DFT results

Yb₄SrSi₅O₁₇ in #11 | r2SCAN | electric field gradient Vzz at Sr 7.05 ×10²¹ V/m² | electric field gradient asymmetry η at the strontium nucleus 0.60 | Sr NQCC (absolute value) 52.0 MHz | highest nuclear quadrupole resonance frequency of strontium 8.40 MHz